BiZn2SbO6 (space group R3) by r²SCAN => m_n* parallel to the (001) plane 0.37 mₑ, electron effective mass m_e* along the c direction 0.53 mₑ
monoclinic CsAgTe (space group C2/m) by r2SCAN+rVV10 => mass density 5.44 g/cm^3, decomposition energy ΔE_d (compound minus competing phases) 18 meV per atom, atomization energy per atom 2.91 eV/atom
orthorhombic GaVO4 (space group Cmcm) by r2SCAN0 => computed band-gap energy 5.77 eV
hexagonal CaYPd4Ge2 (space group P-6m2) by r²SCAN => interband ε_2 at 3 eV 7.0, interband ε_2 at 5 eV 6.5
Rb4NpO5 (space group I4) by r²SCAN => electron effective mass for density of states calculations 26 mₑ, effective conduction band density of states (300 K) 3.4e+21 cm⁻³, energy separation to the next conduction band of the same spin 0.33 eV, m_dh* 31 mₑ, N_v at 300 K 4.2e+21 cm⁻³, ΔE to next VB (same spin) 0.62 eV
trigonal Ba(SH)2 (space group P-3m1) by r2SCAN+rVV10 => splitting of the top two valence bands 0.00 eV
tetragonal Li2PuPN (space group I4/mcm) by r²SCAN => largest spin magnetic moment in an atom-centered sphere 3.73 μB
La2Rh4PdAs3 (space group P-4m2) by r²SCAN => La 5d electron count per atom (filled states) 2.1, E_F-referenced center of mass of the occupied La 5d partial DOS -2.80 eV, La 4f electron count per atom (filled states) 0.2, E_F-referenced center of mass of the occupied La 4f partial DOS -1.87 eV, Rh 4d electron count per atom (filled states) 8.3, E_F-referenced center of mass of the occupied Rh 4d partial DOS -2.74 eV